Computed values

formula & space group & functional & calculated E_g^dir [eV] & quasi-particle pole strength at the valence band top & Z(CBM) \\
\hline
cubic Na10Be4Si4O17 & #215 & GW (G₀W₀@r2SCAN) & 8.19 & 0.81 & 0.88 \\